Computed values

Task: estimate the r2SCAN meta-GGA result for tetragonal Y4HfZn5 in P4/mmm, tetragonal.
Answer: ΔE_hull 35 meV per atom, cohesive energy per atom 3.35 eV/atom, total DOS at the Fermi energy 0.83 per eV per atom, bare electronic specific heat coefficient γ 19.6 mJ/(mol K²), mass per unit volume 6.64 g/cc and ΔEf with SOC -0.334 eV/atom

Q: What does r2SCAN meta-GGA give for orthorhombic Y6Ir2In in Immm, orthorhombic?
A: The ΔE_hull is 19 meV per atom, the cohesive energy per atom is 5.27 eV/atom, the total DOS at the Fermi energy is 0.70 per eV per atom, the bare electronic specific heat coefficient γ is 14.85 mJ/(mol K²), the mass per unit volume is 7.23 g/cc and the ΔEf with SOC is -0.670 eV/atom.